Simulation summary

BiSb3As4Se4 (space group Cm, #8) by GAM (remark: doubtful: it includes the strain energy of another functional's geometry) → energy of mixing from BiAsSe and SbAsSe in the C2/m structure -0.477 meV/atom